Computed values

According to DFT-r2SCAN, Er3NiSi3 [C2/m] has an imaginary dielectric function ε2 (interband only) at 3 eV of 13 and an imaginary dielectric function ε2 (interband only) at 5 eV of 9.3.
At the DFT-r2SCAN level, cubic ZnCu4Ti [F-43m] shows an imaginary dielectric function ε2 (interband only) at 0.5 eV of 94, an imaginary dielectric function ε2 (interband only) at 0.75 eV of 136, an imaginary dielectric function ε2 (interband only) at 1 eV of 65, an imaginary dielectric function ε2 (interband only) at 1.25 eV of 38, an imaginary dielectric function ε2 (interband only) at 1.5 eV of 37 and an imaginary dielectric function ε2 (interband only) at 2 eV of 24.
According to DFT-r2SCAN, rhombohedral Ga12Zn6Pt [R-3] has an imaginary dielectric function ε2 (interband only) at 3 eV of 13 and an imaginary dielectric function ε2 (interband only) at 5 eV of 3.9.
According to DFT-r2SCAN, monoclinic NbTa3C [C2/m] has an imaginary dielectric function ε2 (interband only) at 0.5 eV of 46, an imaginary dielectric function ε2 (interband only) at 0.75 eV of 34, an imaginary dielectric function ε2 (interband only) at 1 eV of 33, an imaginary dielectric function ε2 (interband only) at 1.25 eV of 33, an imaginary dielectric function ε2 (interband only) at 1.5 eV of 30 and an imaginary dielectric function ε2 (interband only) at 2 eV of 22.
At the DFT-r2SCAN level, rhombohedral Al12Pd6La [R-3m] shows an imaginary dielectric function ε2 (interband only) at 0.5 eV of 69, an imaginary dielectric function ε2 (interband only) at 0.75 eV of 53, an imaginary dielectric function ε2 (interband only) at 1 eV of 36, an imaginary dielectric function ε2 (interband only) at 1.25 eV of 32, an imaginary dielectric function ε2 (interband only) at 1.5 eV of 30 and an imaginary dielectric function ε2 (interband only) at 2 eV of 27.
According to DFT-r2SCAN, tetragonal Au9AgCu2 [P4/mmm] has an imaginary dielectric function ε2 (interband only) at 0.5 eV of 74, an imaginary dielectric function ε2 (interband only) at 0.75 eV of 19, an imaginary dielectric function ε2 (interband only) at 1 eV of 7.6, an imaginary dielectric function ε2 (interband only) at 1.25 eV of 3.7, an imaginary dielectric function ε2 (interband only) at 1.5 eV of 1.9 and an imaginary dielectric function ε2 (interband only) at 2 eV of 3.7.
At the DFT-r2SCAN level, MgNi6Al5 [Immm] shows an imaginary dielectric function ε2 (interband only) at 0.5 eV of 22, an imaginary dielectric function ε2 (interband only) at 0.75 eV of 5.9, an imaginary dielectric function ε2 (interband only) at 1 eV of 4.0, an imaginary dielectric function ε2 (interband only) at 1.25 eV of 5.5, an imaginary dielectric function ε2 (interband only) at 1.5 eV of 5.4 and an imaginary dielectric function ε2 (interband only) at 2 eV of 7.5.
At the DFT-r2SCAN level, cubic InSc3 [Pm-3m] shows an imaginary dielectric function ε2 (interband only) at 3 eV of 8.3 and an imaginary dielectric function ε2 (interband only) at 5 eV of 6.3.
At the DFT-r2SCAN level, orthorhombic triiron boride [Cmcm] shows an imaginary dielectric function ε2 (interband only) at 3 eV of 16 and an imaginary dielectric function ε2 (interband only) at 5 eV of 7.4.
At the DFT-r2SCAN level, Ni4Pt5 [I4/mmm] shows an imaginary dielectric function ε2 (interband only) at 0.5 eV of 167, an imaginary dielectric function ε2 (interband only) at 0.75 eV of 95, an imaginary dielectric function ε2 (interband only) at 1 eV of 60, an imaginary dielectric function ε2 (interband only) at 1.25 eV of 44, an imaginary dielectric function ε2 (interband only) at 1.5 eV of 33 and an imaginary dielectric function ε2 (interband only) at 2 eV of 21.
At the DFT-r2SCAN level, tetragonal InZnHfSc [P4mm] shows an imaginary dielectric function ε2 (interband only) at 0.5 eV of 61, an imaginary dielectric function ε2 (interband only) at 0.75 eV of 56, an imaginary dielectric function ε2 (interband only) at 1 eV of 37, an imaginary dielectric function ε2 (interband only) at 1.25 eV of 28, an imaginary dielectric function ε2 (interband only) at 1.5 eV of 24 and an imaginary dielectric function ε2 (interband only) at 2 eV of 18.
According to DFT-r2SCAN, Zr6NbZn5 [Immm] has an imaginary dielectric function ε2 (interband only) at 3 eV of 19 and an imaginary dielectric function ε2 (interband only) at 5 eV of 7.7.